First-principles data

Task: estimate the r2SCAN meta-GGA result for triclinic BrF$_3$KSb (space group P-1, triclinic).
Answer: volume of the conventional unit cell (Z = 2) 249.8 Å³

Q: What does SevenNet-l3i5 (machine-learned potential) give for W3Re2 (space group R-3m)?
A: The unit-cell volume (hexagonal axes) is 235.6 Å³ and the number of formula units Z is 3.

Q: What does r2SCAN meta-GGA give for tetragonal Ga$_4$In$_4$Te$_{19}$Tl$_2$ (space group P-4, tetragonal)?
A: The volume of the unit cell (29 atoms) is 993.5 Å³.

Q: What does DFT (PBEsol) give for Ga2NP (space group R-3m)?
A: The cell volume V (hexagonal axes) is 154.0 Å³, the number of formula units Z is 3 and the volume per atom is 12.83 Å³.

Q: What does HSE06 hybrid DFT give for triclinic AlGaMgSSe$_2$Te (space group P1, triclinic)?
A: The unit cell volume (7 atoms) is 184.1 Å³.

Task: estimate the PET-MAD-S 1.6 (machine-learned potential) result for Nb4AsP3 (space group C2).
Answer: unit-cell volume 262.0 Å³ and number of formula units Z 2

Q: What does r2SCAN+rVV10 give for FrRuF6 (space group R-3)?
A: The conventional cell volume (hexagonal axes, 24 atoms) is 417.9 Å³.

Task: estimate the r2SCAN+rVV10 result for cubic O$_6$Pb$_2$TeZn (space group Fm-3m, cubic).
Answer: conventional cell volume 506.8 Å³ and number of formula units Z 4

Q: What does MACE-MPA-0 (machine-learned potential) give for LaLuSc2O6 (space group I-42m)?
A: The unit cell volume (20 atoms) is 256.0 Å³.

Q: What does rVV10 give for 1T-HfS2 (space group P-3m1)?
A: The volume of the conventional unit cell (3 atoms) is 68.15 Å³ and the volume per atom is 22.72 Å³.

Q: What does N12 give for orthorhombic CuInSTe (space group I2$_1$2$_1$2$_1$, orthorhombic)?
A: The unit cell volume (16 atoms) is 401.1 Å³.

Task: estimate the HSE06 hybrid DFT result for monoclinic Ag$_2$O$_3$Ti (space group C2/c, monoclinic).
Answer: cell volume V (Z = 8) 653.8 Å³

Q: What does HSE06 hybrid DFT give for monoclinic BiCu$_2$InSn (space group C2/m, monoclinic)?
A: The volume of the unit cell is 441.8 Å³, the number of atoms in the cell is 20 and the volume per atom is 22.09 Å³.

Task: estimate the MACE-MPA-0 (machine-learned potential) result for tetragonal Fe$_2$Ga$_2$Ir$_2$TiZr (space group P-4m2, tetragonal).
Answer: unit cell volume (8 atoms) 115.9 Å³

Task: estimate the PET-OMAD-S (machine-learned potential) result for SbInTe3 (space group P21/m).
Answer: cell volume V (Z = 2) 312.6 Å³

Q: What does r2SCAN meta-GGA give for orthorhombic Sb$_2$SmZn (space group C222$_1$, orthorhombic)?
A: The cell volume (Z = 4) is 417.6 Å³.

Task: estimate the r2SCAN meta-GGA result for Mg6YSc3Co4 (space group Cm).
Answer: volume of the unit cell (Z = 2) 550.8 Å³

Task: estimate the r2SCAN meta-GGA result for tetragonal Ca$_2$GeN$_4$Si (space group I-4, tetragonal).
Answer: unit cell volume 200.6 Å³ and number of formula units Z 2

Q: What does MACE-MPA-0+D3(BJ) (machine-learned potential) give for cubic Ge$_4$Ni$_4$TiZr$_3$ (space group P-43m, cubic)?
A: The conventional cell volume is 192.8 Å³ and the number of atoms in the cell is 12.

Q: What does r2SCAN meta-GGA give for CaGa4O7 (space group C2/c)?
A: The unit cell volume is 649.5 Å³ and the number of atoms in the cell is 48.

Task: estimate the r2SCAN meta-GGA result for tetragonal C$_3$Ge$_2$Sn$_5$ (space group I-4m2, tetragonal).
Answer: conventional cell volume (Z = 2) 410.0 Å³

Task: estimate the HSE06 hybrid DFT result for rhombohedral BaO$_3$Zr (space group R-3, rhombohedral).
Answer: unit-cell volume (hexagonal axes) 489.2 Å³ and number of formula units Z 6

Q: What does r2SCAN meta-GGA give for Be5Si2N6 (space group C2/c)?
A: The unit-cell volume is 1211 Å³ and the number of formula units Z is 12.

Task: estimate the HSE03 result for orthorhombic HfTiZn$_4$ (space group Pmmm, orthorhombic).
Answer: volume of the unit cell 97.09 Å³ and number of formula units Z 1